DFT results

Task: estimate the DFT-PBEsol result for Zr₂O in P312.
Answer: K_0 167 GPa

Task: estimate the DFT-r2SCAN result for Sr₃Pd₂In₉ in Immm.
Answer: average QTAIM charge of Sr 1.35 e, average QTAIM charge of Pd -0.80 e and average QTAIM charge of In -0.27 e

Task: estimate the r²SCAN+U and HSE06 result for Ba₅Y₈Mn₄O₂₁ in I4/m.
Answer: maximum polar LO phonon wavenumber 606 1/cm

Task: estimate the DFT-r2SCAN result for Hf₃Cu₄Zn₂ in C2/m.
Answer: wavelength at the reflectance minimum 740 nm and dip reflectance 58 %

Task: estimate the DFT-r2SCAN result for Sc₅HfPd₆ in Immm.
Answer: enthalpy of formation -0.86 eV/atom

Q: What does r²SCAN+rVV10 give for R-3m LiCoO2(10-14) on Pm-3m SrTiO3(100)?
A: The interfacial work of separation is 2.48 J/m², the minimum interfacial distance is 1.96 Å and the interfacial dipole shift is -0.0834 eV.

Task: estimate the DFT-r2SCAN result for Ag2GaBSe3S in P1.
Answer: static dielectric constant κ 10.5

Task: estimate the r²SCAN with HSE06 band edges result for O on N's site in ZnGa3ON3 in P1 (site 1a at 0.15 0.33 0.44, in equilibrium with the phases into which the crystal would decompose).
Answer: formation energy at the VBM for charge state +1 -1.84 eV and formation energy at the VBM for charge state 0 0.74 eV

Task: estimate the HSE06 + spin-orbit coupling result for the CdMgTe (68.75% Cd)/InGaSb (93.75% In) heterojunction on Cd₀.₆₈₇₅Mg₀.₃₁₂₅Te(110).
Answer: hole barrier from the first layer into the second layer -0.945 eV, calculated band gap of the first layer 1.743 eV and calculated band gap of the second layer 0.057 eV

Q: What does r²SCAN with HSE06 band edges give for an O interstitial in α-BaHf(PO₄)₂ (at the defect's most favorable μ limit) (remark: further charges may be stable)?
A: The formation energy at the VBM for charge state 0 is 2.92 eV, the formation energy at the VBM for charge state -1 is 6.42 eV and the formation energy at the VBM for charge state -2 is 9.86 eV.

Q: What does DFT-r2SCAN give for Er₂Ru₃Si₅ in Ibam?
A: The imaginary dielectric function ε_2 (interband only) at 3 eV is 13 and the imaginary dielectric function ε_2 (interband only) at 5 eV is 13.

Task: estimate the DFT-r2SCAN result for LuBiO₄ in C2/c.
Answer: calculated bandgap energy 0.99 eV

Task: estimate the r²SCAN+rVV10 result for CsHgF₄ in C2/c (remark: the magnetic order is undecided).
Answer: net spin moment 0.17 μB per atom

Q: What does r²SCAN+rVV10 with HSE06 band edges give for N substituting for O in ZnMoTeO₆ in P2₁2₁2 (4c position, (x, y, z) = (0.24, 0.18, 0.21)) (remark: further charges may be stable)?
A: The spectral width of the emission at T = 300 K (e⁻ capture, initial q = 0) is 0.58 eV.

Q: What does HSE06 + spin-orbit coupling give for the In₀.₇₅Ga₀.₂₅As₀.₆₈₇₅P₀.₃₁₂₅/InAlAs (25% In) heterojunction on InP(001)?
A: The electron barrier from the first layer into the second layer is 0.785 eV, the hole barrier from the first layer into the second layer is 0.212 eV, the calculated band gap of the first layer is 0.756 eV and the calculated band gap of the second layer is 1.75 eV.

Q: What does r²SCAN + spin-orbit coupling give for electrons in AgCd2GaSe4 in Pm (remark: The undoped crystal's own electrons and holes change the coefficient by 10 μV/K or more up to 10²⁰ per cm³ at 300 K, up to 10²⁰ at 600 K and up to 10²⁰ at 900 K, and the second set's often at heavier doping and lower temperature too. Those values, of which some even have their sign reversed, hang on the gap, and on giving electrons and holes the same relaxation time. r2SCAN usually makes a gap too narrow. HSE06 gives these bands a gap of 0.02 eV)?
A: The Seebeck coefficient (1e+18 cm⁻³ doping, 300 K) is 11 μV/K, the Seebeck coefficient (1e+19 cm⁻³ doping, 300 K) is -10 μV/K and the Seebeck coefficient (1e+20 cm⁻³ doping, 300 K) is -82 μV/K.

Task: estimate the HISS result for LiZn₂GaO₄ in I4̄2m.
Answer: calculated bandgap energy 4.59 eV

Task: estimate the r²SCAN+rVV10 result for GeNTe in C2/m.
Answer: average QTAIM charge of Ge 0.43 e, average QTAIM charge of N -0.03 e and average QTAIM charge of Te -0.40 e

Task: estimate the DFT-r2SCAN result for SrNi4Si4 in P42/nmc.
Answer: nickel 3d occupation number per atom 8.9, band center ε_3d − E_F of occupied Ni states -2.46 eV, silicon 3p occupation number per atom 3.1 and band center ε_3p − E_F of occupied Si states -4.11 eV

Q: What does DFT-r2SCAN give for Ga₃BNAs₃ in Cm?
A: The lowest optical phonon frequency at Γ (imaginary shown as negative) is 66.76 1/cm.

Task: estimate the r²SCAN + spin-orbit coupling result for holes in orthorhombic SrPbO₃ in Pnma (remark: The undoped crystal's own electrons and holes change the coefficient by 10 μV/K or more up to 10¹⁹ per cm³ at 900 K, and the second set's often at heavier doping and lower temperature too. Those values hang on the gap, and on giving electrons and holes the same relaxation time. r2SCAN usually makes a gap too narrow).
Answer: Seebeck coefficient (1e+18 cm⁻³ doping, 600 K) 758 μV/K, Seebeck coefficient (1e+19 cm⁻³ doping, 600 K) 560 μV/K, Seebeck coefficient (1e+20 cm⁻³ doping, 600 K) 362 μV/K and Seebeck coefficient (1e+21 cm⁻³ doping, 600 K) 173 μV/K

Q: What does DFT-r2SCAN give for Sc₆Ir₅Sn in Immm?
A: The worst-axis ρ_0λ is 23.5 ×10⁻¹⁶ Ω m².

Task: estimate the r²SCAN+rVV10 result for CaMg3CdTe5 in P21.
Answer: K_0 36 GPa

Task: estimate the r²SCAN+U result for Tl2ZnMnF6 in Fm-3m.
Answer: average spin moment per Mn atom including induced moments 5 μB